{"compound": "(013)-oriented orthorhombic Mg6Sn2Ge surface", "space_group": "Immm", "system": "Mg-terminated, with 2 Mg beneath", "method": "r2SCAN meta-GGA", "outward shift δz of outer Mg atoms with respect to mid-slab [Å]": -0.26}
{"compound": "(10-10)-oriented hexagonal La3Pd2CuIn3 surface", "space_group": "P-62m", "system": "La-terminated, with Pd beneath", "method": "r2SCAN meta-GGA", "outward shift δz of outer La atoms with respect to mid-slab [Å]": -0.21}
{"compound": "(100)-oriented B19 WIr surface", "system": "WIr-terminated, with WIr beneath", "method": "r2SCAN meta-GGA", "outward shift δz of outer W atoms with respect to mid-slab [Å]": -0.12, "outward shift δz of outer Ir atoms with respect to mid-slab [Å]": -0.04}
{"compound": "triclinic BaZnP2O7 (barium zinc pyrophosphate)", "space_group": "P-1", "system": "(010) slab, ZnO2-terminated, with O beneath", "method": "r2SCAN meta-GGA", "outward shift δz of outer O atoms with respect to mid-slab [Å]": -0.11, "outward shift δz of outer Zn atoms with respect to mid-slab [Å]": -0.48}
{"compound": "(10-10)-oriented hexagonal BaPd3Sn2 surface", "space_group": "P6mm", "system": "terminated by half a plane of BaPd, with Sn beneath", "method": "r2SCAN meta-GGA", "outward shift δz of outer Pd atoms with respect to mid-slab [Å]": -0.34, "outward shift δz of outer Ba atoms with respect to mid-slab [Å]": -0.14}
{"compound": "(10-11)-oriented rhombohedral Mg4PdPt2Ag surface", "space_group": "R-3m", "system": "terminated by half a plane of Ag, with Mg beneath", "method": "r2SCAN meta-GGA", "outward shift δz of outer Ag atoms with respect to mid-slab [Å]": -0.13}
{"compound": "(101)-oriented tetragonal Cu2InGaTe4 surface", "space_group": "I-42m", "system": "terminated by half a plane of In, with Te beneath", "method": "r²SCAN+rVV10", "outward shift δz of outer In atoms with respect to mid-slab [Å]": -0.69}
{"compound": "CsCuBr3", "space_group": "C2221", "system": "(110) surface, ending in Cs over Br", "method": "r²SCAN+rVV10", "outward shift δz of outer Cs atoms with respect to mid-slab [Å]": -0.30}
{"compound": "(116)-oriented tetragonal La2PdGa10 surface", "space_group": "I4/mmm", "system": "Ga-terminated, with 3 Ga beneath", "method": "r2SCAN meta-GGA", "outward shift δz of outer Ga atoms with respect to mid-slab [Å]": -0.05}
{"compound": "monoclinic ZrSe3 (zirconium triselenide)", "space_group": "P21/m", "system": "(10-1) slab, Se-terminated, with 2 Se beneath", "method": "r²SCAN+rVV10", "outward shift δz of outer Se atoms with respect to mid-slab [Å]": 0.04}
{"compound": "(110)-oriented cubic LaCu2In surface", "space_group": "Fm-3m", "system": "LaCu2In-terminated, with LaCu2In beneath", "method": "r2SCAN meta-GGA", "outward shift δz of outer La atoms with respect to mid-slab [Å]": 0.29, "outward shift δz of outer Cu atoms with respect to mid-slab [Å]": -0.18, "outward shift δz of outer In atoms with respect to mid-slab [Å]": -0.16}
{"compound": "(10-1)-oriented monoclinic Ca3Al2As4 surface", "space_group": "C2/c", "system": "Al-terminated, with CaAs beneath", "method": "r2SCAN meta-GGA", "outward shift δz of outer Al atoms with respect to mid-slab [Å]": -0.68}
{"compound": "(10-11)-oriented SrMg2 Laves phase surface", "system": "terminated by half a plane of Mg, with Mg and Sr beneath", "method": "r2SCAN meta-GGA", "outward shift δz of outer Mg atoms with respect to mid-slab [Å]": -0.34}
{"compound": "Ti3Pt5", "space_group": "Ibam", "system": "(011) surface, ending in half a plane of Pt over half a plane of Pt and Pt", "method": "r2SCAN meta-GGA", "outward shift δz of outer Pt atoms with respect to mid-slab [Å]": -0.25}
{"compound": "(201)-oriented tetragonal HfZr4TiSi4 surface", "space_group": "P4/m", "system": "terminated by 2 Si, with 2 Zr beneath", "method": "r2SCAN meta-GGA", "outward shift δz of outer Si atoms with respect to mid-slab [Å]": 0.01}
{"compound": "(010)-oriented orthorhombic Sn2IF3 surface", "space_group": "Cmcm", "system": "terminated by half a plane of I, with 2 Sn beneath", "method": "r2SCAN meta-GGA", "outward shift δz of outer I atoms with respect to mid-slab [Å]": -0.18}
{"compound": "(10-10)-oriented hexagonal Ni6Si2B surface", "space_group": "P-62m", "system": "Ni-terminated, with Si beneath", "method": "r2SCAN meta-GGA", "outward shift δz of outer Ni atoms with respect to mid-slab [Å]": -0.13}
{"compound": "(100)-oriented triclinic Mn4Al11 surface", "space_group": "P-1", "system": "terminated by half a plane of Al, with Al and 2 Al beneath", "method": "r2SCAN meta-GGA", "outward shift δz of outer Al atoms with respect to mid-slab [Å]": -0.15}
{"compound": "(10-10)-oriented trigonal Ba3Bi2TeO9 surface", "space_group": "P-3c1", "system": "O-terminated, with BaBi beneath", "method": "r2SCAN meta-GGA", "outward shift δz of outer O atoms with respect to mid-slab [Å]": -0.26}
{"compound": "(101)-oriented orthorhombic Ba2IrO5 surface", "space_group": "Pnma", "system": "terminated by 2 O, with Ba beneath", "method": "r2SCAN meta-GGA", "outward shift δz of outer O atoms with respect to mid-slab [Å]": -0.06}
{"compound": "SrLaAgTe3", "space_group": "Cmcm", "system": "(001) surface, ending in half a plane of SrAgTe over Te", "method": "r²SCAN+rVV10", "outward shift δz of outer Sr atoms with respect to mid-slab [Å]": -0.79, "outward shift δz of outer Te atoms with respect to mid-slab [Å]": 0.22, "outward shift δz of outer Ag atoms with respect to mid-slab [Å]": -0.35}
{"compound": "(001)-oriented triclinic C22H20CuN4O6 surface", "space_group": "P-1", "system": "terminated by H (out of CH), with O, H, CN (out of C2N), C, H, C, C (out of C2N), H, C (out of CH) and H beneath", "method": "r²SCAN+rVV10", "outward shift δz of outer H atoms with respect to mid-slab [Å]": -0.74}
{"compound": "monoclinic ScOF", "space_group": "P21/c", "system": "(100) surface, ending in F over Sc", "method": "r2SCAN meta-GGA", "outward shift δz of outer F atoms with respect to mid-slab [Å]": -0.08}
{"compound": "(20-1)-oriented monoclinic Ru2O5 surface", "space_group": "C2/c", "system": "terminated by O (out of 5 O), with half a plane of Ru, 4 O (out of 5 O) and 2 Ru beneath", "method": "r2SCAN meta-GGA", "outward shift δz of outer O atoms with respect to mid-slab [Å]": 0.44}